compound; symmetry; system; method; remark; highest-frequency Γ mode without LO–TO splitting [cm-1]
Nd5As2O10Cl; C2/m, No. 12; -; r2SCAN; without LO-TO splitting; 756
rock-salt MgSe; Fm-3m; -; PET-OMat-S (machine-learned potential); without LO-TO splitting; 178
MgZnGe; P6_3/mmc, No. 194; -; PBEsol; without LO-TO splitting; 247
MgHg3SSe2Te; Cm; +1.2% biaxial strain in the (100) plane; PBEsol; without LO-TO splitting; 314